GeO8SiSn2 [C2, no. 5] by MACE-MPA-0 (machine-learned potential) → unit cell volume (24 atoms) 436.5 Å³
beta-GaS [P63/mmc, no. 194] by HSE06+D3 → volume of the conventional unit cell 167.0 Å³, number of formula units Z 4
FNV [Cmmm, no. 65] by MACE-MPA-0 (machine-learned potential) (remark: not the ground state) → conventional cell volume (12 atoms) 134.5 Å³, volume per atom 11.21 Å³
BaPt4Zn6 [P-6m2, no. 187] by r²SCAN → cell volume V (11 atoms) 192.5 Å³
ZrPdSn [F-43m] by PBE → unit cell volume 261.0 Å³, number of formula units Z 4
N3WY [Cc, no. 9] by r²SCAN → conventional cell volume 245.4 Å³, number of atoms in the cell 20
Sr2BiTaO6 [P4/mmm] by PBE → cell volume (Z = 1) 157.5 Å³
IrRhW2 [P4/mmm, no. 123] by PBEsol → cell volume (4 atoms) 58.46 Å³, volume per atom 14.61 Å³
Si6TaTi2 [C222, no. 21] by PET-OMat-S (machine-learned potential) → unit cell volume 258.2 Å³, number of formula units Z 2
AgAsO4Zn [I-4, no. 82] by Hartree-Fock → cell volume V 225.4 Å³, number of atoms in the cell 14, volume per atom 16.10 Å³
ST12 C by PBE+D3 → unit-cell volume 67.26 Å³, number of atoms in the cell 12, volume per atom 5.605 Å³
RbAg2SbS4 [P3221] by HSE06+D3 → volume of the conventional unit cell 613.9 Å³, number of atoms in the cell 24
Cu4InMg [F-43m, no. 216] by r²SCAN → unit cell volume (24 atoms) 341.0 Å³
C7Nb10 [C2/m, no. 12] by r²SCAN → volume of the conventional unit cell (Z = 2) 442.3 Å³
NbPRh [Pnma, no. 62] by r2SCANh → volume of the conventional unit cell 168.5 Å³, number of formula units Z 4
MgYAu2 [P4/mmm] by optB88-vdW → unit cell volume 82.47 Å³, number of formula units Z 1